Calculated properties

| Compound | Symmetry | Method | Result |
|---|---|---|---|
| BaSrCmNbO6 | No. 2 | DFT-r2SCAN | energy above the convex hull 13 meV/atom; atomisation energy per atom 6.37 eV/atom; D_calc 7.23 g/cm^3; net magnetisation 0.00 μB per formula unit; formation energy with SOC -3.253 eV/atom |
| C4H10Cl2N6O4Zn | No. 14 | r2SCAN+rVV10 | energy above the convex hull 22 meV/atom; atomisation energy per atom 4.38 eV/atom; D_calc 2.12 g/cm^3 |
| Rb3HSe2O8 (TRHSe) | No. 15 | DFT-r2SCAN | energy above the convex hull 0.0 meV/atom; atomisation energy per atom 3.69 eV/atom; D_calc 3.75 g/cm^3 |
| CdS2O6F2 | P-3 | r2SCAN+rVV10 | energy above the convex hull 0.0 meV/atom; atomisation energy per atom 4.05 eV/atom; D_calc 3.29 g/cm^3 |